Crystal  Symmetry  Method  Remark  Result
Ga5MgNi  P4/mmm  DFT-r2SCAN  -  cell volume V 113.7 Å³; number of atoms in the cell 7
Co2Be2Si  I4/mmm  DFT-PBEsol  -  volume of the conventional unit cell 90.60 Å³; number of formula units Z 2; volume per atom 9.060 Å³
Ruddlesden-Popper HfO4Sr2  -  DFT (LDA)  -  unit-cell volume (Z = 2) 204.4 Å³
Au2SeW  R-3m  DFT-PBEsol  -  unit cell volume (hexagonal axes, 12 atoms) 233.9 Å³
BaCdSb2  I4/mmm  SevenNet-l3i5 (machine-learned potential)  -  cell volume V 530.1 Å³; number of atoms in the cell 16
Ge2SSe3  P3m1  PBE+D3(BJ)  -  volume of the unit cell 129.2 Å³; number of formula units Z 1; volume per atom 21.54 Å³
Cs8N22O2  Pc  DFT-r2SCAN  -  unit cell volume (Z = 2) 1384 Å³
Cu2Ga2Se3S  C2  DFT-PBEsol  -  unit-cell volume (16 atoms) 330.6 Å³
ordered CdTe0.75Se0.25  Pmm2  DFT-r2SCAN  -  cell volume V 267.8 Å³; number of atoms in the cell 8
half-Heusler yttrium platinum antimonide  -  BEEF-vdW  -  unit cell volume (Z = 4) 294.6 Å³; volume per atom 24.55 Å³
Ag2Zn2Sn  P4/mbm  PET-OMat-S (machine-learned potential)  -  unit-cell volume (Z = 2) 190.6 Å³; volume per atom 19.06 Å³
Na2ZnU2(C2O4)6·4H2O  P-1  r²SCAN+U  -  unit cell volume 585.1 Å³; number of formula units Z 1
AlCu2Zn6  C2/m  DFT-r2SCAN  -  unit cell volume 250.7 Å³; number of formula units Z 2
IrO4Ti  Cmmm  MACE-MPA-0 (machine-learned potential)  -  unit cell volume (Z = 2) 133.1 Å³
Ge (germanium)  -  DFT-HSE06  -  conventional cell volume 183.4 Å³; number of atoms in the cell 8
Au2I4KTl  I222  DFT-HSE06  -  unit cell volume (Z = 2) 671.1 Å³; volume per atom 41.94 Å³
CdFCl  R-3m  SevenNet-0+D3(BJ) (machine-learned potential)  -  cell volume V (hexagonal axes) 355.3 Å³; number of formula units Z 6
LaAuSi  P63mc  OFR2  -  unit cell volume (6 atoms) 136.5 Å³
Cl6SnZr  R-3  SOGGA  -  unit cell volume (hexagonal axes, 24 atoms) 648.2 Å³; volume per atom 27.01 Å³
Ca2Ge3Pt  P6/mmm  DFT-r2SCAN  -  unit-cell volume (Z = 2) 262.0 Å³
Co3Fe2Ni4  C2/m  SevenNet-l3i5 (machine-learned potential)  doubtful: it relaxed to a cell whose proportions differ from the given one's by over 8%  volume of the conventional unit cell 194.5 Å³; number of atoms in the cell 18
Hf6N7Zr  C2/m  PET-OMat-S (machine-learned potential)  -  unit-cell volume (28 atoms) 328.2 Å³
BiNb6Sn  Pm-3  DFT-HSE06  -  unit cell volume 149.5 Å³; number of formula units Z 1
CoNbV4  F-43m  r²SCAN+rVV10  -  volume of the unit cell (Z = 4) 334.5 Å³
Nb2S10Sb  P21212  r²SCAN+D4  -  unit cell volume (52 atoms) 1449 Å³
rock-salt tantalum monocarbide  -  DFT-r2SCAN  -  cell volume V (8 atoms) 88.85 Å³
GeSi4Sn  Imm2  DFT-PBEsol  -  volume of the conventional unit cell 271.0 Å³; number of formula units Z 2
Lu4Nb2O11  P-1  DFT-PBE  -  volume of the conventional unit cell 215.1 Å³; number of atoms in the cell 17; volume per atom 12.65 Å³
Co2Fe8Mn  C2/m  MACE-MPA-0 (machine-learned potential)  -  volume of the unit cell 257.9 Å³; number of atoms in the cell 22
Bi2Ca7Si2  R-3m  DFT-r2SCAN  -  unit-cell volume (hexagonal axes, Z = 3) 1089 Å³
CSn9  Cm  DFT-PBEsol  -  unit cell volume 601.9 Å³; number of formula units Z 2; volume per atom 30.09 Å³
B1 ytterbium monotelluride  -  AM05  -  cell volume V 235.1 Å³; number of formula units Z 4